First-principles data

Compound  Space group  Functional  Reflectance at 450 nm [%]  Reflectance at 550 nm [%]  Reflectance at 633 nm [%]  Reflectance at 650 nm [%]
RhCu$_{6}$Zn  P$\bar{6}$m2  r2SCAN  61  67  69  70
SrCu5Si2  Immm  r2SCAN  37  54  66  67
La$_{4}$RuPt  C2/c  r2SCAN  46  46  45  45
ScTi2Nb  P4/mmm  r2SCAN  50  52  52  53
AlB2-type TbB$_{2}$  -  r2SCAN  26  33  36  36
WNi$_{6}$Al  P4/mmm  r2SCAN  63  61  67  67
NbMnRuGe  F$\bar{4}$3m  r2SCAN  54  62  59  59
TiVW$_{14}$  Cmmm  r2SCAN  53  55  58  59
Sc$_{2}$AuS  Cmcm  r2SCAN  35  44  52  52
Y$_{2}$In$_{2}$Al  C2/m  r2SCAN  48  50  49  49
ScHfPd$_{2}$  Fm$\bar{3}$m  r2SCAN  19  47  60  62
Sc3Rh4Ge  P4/mmm  r2SCAN  39  40  47  49
Ti2Pd3Ag  P4/mmm  r2SCAN  41  44  47  49
MgHf$_{2}$Zr$_{3}$  P4/mmm  r2SCAN  56  58  59  59
TiPd$_{14}$In  P4/mmm  r2SCAN  64  67  70  70
Zr$_{2}$Sb  P$\bar{6}$2m  r2SCAN  37  52  64  64